Simulation summary

According to r2SCAN, tetragonal MgPt5Si (space group P4/mmm) has an E_hull of 11 meV atom⁻¹, a cohesive energy of the solid of 5.66 eV/atom, a D(EF) of 0.60 per eV per atom, a Sommerfeld constant without mass enhancement of 9.80 mJ/(mol K²), a calculated density of 15.86 g cm⁻³ and a formation energy per atom including spin-orbit coupling of -0.658 eV/atom.